First-principles data

| Crystal | Space group | Functional | Remark | Total spin moment per formula unit [μB] |
|---|---|---|---|---|
| PtSe4V | P-3m1 | PBE+D3(BJ) | another spin order may be lower | 1.24 |